First-principles data

At the r2SCAN level, MoNd₂Te₄O₁₄ in P1̄ shows a density-of-states mass of conduction electrons of 2.2 m_e, a conduction-band effective DOS at room temperature of 8.4e+19 per cm³, an energy distance from the lowest conduction band to the next of 0.20 eV, a mh* of 2.8 m_e, a m*_DOS,h of 3.7 m_e and a 300 K effective density of valence-band states NV of 1.8e+20 per cm³.
At the r2SCAN+U+rVV10 level, KWCl6 in C2/c shows a density-of-states mass of conduction electrons of 7.3 m_e, a conduction-band effective DOS at room temperature of 4.9e+20 per cm³, an energy of the next same-spin conduction band above the lowest conduction band of 0.00 eV, a mh* of 8.2 m_e, a m*_DOS,h of 7.8 m_e and a 300 K effective density of valence-band states NV of 5.4e+20 per cm³.